{"formula": "α-quartz SiO2", "sg": "P3221", "case": "S on O's site next to Zr on Si's site", "xc": "r2SCAN", "remark": "some electrons of S_O–Zr_Si(-2) may be the host's own", "transition level above valence band (-1/-2) [eV]": 6.29}